{"compound": "Y₂Ni₅Zn₁₂", "space_group": "R3̄m", "method": "DFT-r2SCAN", "average QTAIM charge of Y [e]": 1.68, "average QTAIM charge of Ni [e]": -0.37, "average QTAIM charge of Zn [e]": -0.13}
{"compound": "MoNi5Pt6", "space_group": "Cmmm", "method": "DFT-r2SCAN", "average QTAIM charge of Mo [e]": 1.24, "average QTAIM charge of Ni [e]": 0.34, "average QTAIM charge of Pt [e]": -0.49}
{"compound": "Mg₃Ag₁₃", "space_group": "P4mm", "method": "DFT-r2SCAN", "average QTAIM charge of Mg [e]": 1.57, "average QTAIM charge of Ag [e]": -0.36}
{"compound": "C₁₈H₁₇NO₂S", "space_group": "P2₁", "method": "r²SCAN+rVV10", "average QTAIM charge of C [e]": 0.12, "average QTAIM charge of H [e]": 0.08, "average QTAIM charge of O [e]": -1.19, "average QTAIM charge of N [e]": -1.30, "average QTAIM charge of S [e]": 0.07}
{"compound": "La₁₀Ge₃Se₇", "space_group": "C2/m", "method": "r²SCAN+rVV10", "average QTAIM charge of La [e]": 1.58, "average QTAIM charge of Ge [e]": -1.89, "average QTAIM charge of Se [e]": -1.45}
{"compound": "TlPb₂PuCl₈", "space_group": "P2/m", "method": "r²SCAN+U", "average QTAIM charge of Tl [e]": 0.77, "average QTAIM charge of Pb [e]": 1.37, "average QTAIM charge of Pu [e]": 2.08, "average QTAIM charge of Cl [e]": -0.70}
{"compound": "Nb₆RuZn", "space_group": "Pm3̄", "method": "DFT-r2SCAN", "average QTAIM charge of Nb [e]": 0.43, "average QTAIM charge of Ru [e]": -1.72, "average QTAIM charge of Zn [e]": -0.85}
{"compound": "Pt₂VSe₆", "space_group": "P2₁/m", "method": "r²SCAN+rVV10", "average QTAIM charge of Pt [e]": 0.17, "average QTAIM charge of V [e]": 1.44, "average QTAIM charge of Se [e]": -0.30}
{"compound": "SrMg₃Ag", "space_group": "P2₁/m", "method": "DFT-r2SCAN", "average QTAIM charge of Sr [e]": 1.26, "average QTAIM charge of Mg [e]": 0.44, "average QTAIM charge of Ag [e]": -2.58}
{"compound": "CaPdPb", "space_group": "Pnma", "method": "DFT-r2SCAN", "average QTAIM charge of Ca [e]": 1.40, "average QTAIM charge of Pd [e]": -1.03, "average QTAIM charge of Pb [e]": -0.37}
{"compound": "Li₂Zr₂Ni₂GaAl", "space_group": "P4̄m2", "method": "DFT-r2SCAN", "average QTAIM charge of Li [e]": 0.81, "average QTAIM charge of Zr [e]": 1.30, "average QTAIM charge of Ni [e]": -1.91, "average QTAIM charge of Ga [e]": -0.80, "average QTAIM charge of Al [e]": 0.39}
{"compound": "SrCa₂Zn₂In₂", "space_group": "R3̄m", "method": "DFT-r2SCAN", "average QTAIM charge of Sr [e]": 1.39, "average QTAIM charge of Ca [e]": 1.28, "average QTAIM charge of Zn [e]": -0.61, "average QTAIM charge of In [e]": -1.36}
{"compound": "CrGeTe₆", "space_group": "C2/m", "method": "r²SCAN+rVV10", "average QTAIM charge of Cr [e]": 0.96, "average QTAIM charge of Ge [e]": 0.24, "average QTAIM charge of Te [e]": -0.20}
{"compound": "ZnAtO₃(OH)", "space_group": "Cc", "method": "DFT-r2SCAN", "average QTAIM charge of Zn [e]": 1.35, "average QTAIM charge of At [e]": 2.78, "average QTAIM charge of O [e]": -1.19, "average QTAIM charge of H [e]": 0.61}
{"compound": "TiRhGa3", "space_group": "Pm-3m", "method": "DFT-r2SCAN", "average QTAIM charge of Ti [e]": 1.27, "average QTAIM charge of Rh [e]": -1.12, "average QTAIM charge of Ga [e]": -0.05}
{"compound": "Mg₇Zn₃", "space_group": "C2/m", "method": "DFT-r2SCAN", "average QTAIM charge of Mg [e]": 1.29, "average QTAIM charge of Zn [e]": -3.00}
{"compound": "YMn9Si4", "space_group": "I4/mcm", "method": "DFT-r2SCAN", "average QTAIM charge of Y [e]": 1.77, "average QTAIM charge of Mn [e]": 0.13, "average QTAIM charge of Si [e]": -0.73}
{"compound": "Ag₃VCl₂F₆", "space_group": "C2/m", "method": "DFT-r2SCAN", "average QTAIM charge of Ag [e]": 0.73, "average QTAIM charge of V [e]": 2.57, "average QTAIM charge of Cl [e]": -0.52, "average QTAIM charge of F [e]": -0.62}
{"compound": "RbCaGaTe3", "space_group": "Cmcm", "method": "r²SCAN+rVV10", "average QTAIM charge of Rb [e]": 0.80, "average QTAIM charge of Ca [e]": 1.46, "average QTAIM charge of Ga [e]": 0.65, "average QTAIM charge of Te [e]": -0.97}
{"compound": "IrCuIn₂", "space_group": "Amm2", "method": "DFT-r2SCAN", "average QTAIM charge of Ir [e]": -1.03, "average QTAIM charge of Cu [e]": -0.20, "average QTAIM charge of In [e]": 0.62}
{"compound": "Nb₄AlC₂As", "space_group": "P6̄m2", "method": "DFT-r2SCAN", "average QTAIM charge of Nb [e]": 1.28, "average QTAIM charge of Al [e]": -0.30, "average QTAIM charge of C [e]": -1.86, "average QTAIM charge of As [e]": -1.08}
{"compound": "BaRu2Sn2B", "space_group": "P4/mmm", "method": "DFT-r2SCAN", "average QTAIM charge of Ba [e]": 1.20, "average QTAIM charge of Ru [e]": -0.45, "average QTAIM charge of Sn [e]": -0.02, "average QTAIM charge of B [e]": -0.25}
{"compound": "NaAlAs₂O₇", "space_group": "P2₁/c", "method": "DFT-r2SCAN", "average QTAIM charge of Na [e]": 0.90, "average QTAIM charge of Al [e]": 2.62, "average QTAIM charge of As [e]": 2.87, "average QTAIM charge of O [e]": -1.32}
{"compound": "LaPtZn₂", "space_group": "Cmcm", "method": "DFT-r2SCAN", "average QTAIM charge of La [e]": 1.48, "average QTAIM charge of Pt [e]": -1.42, "average QTAIM charge of Zn [e]": -0.03}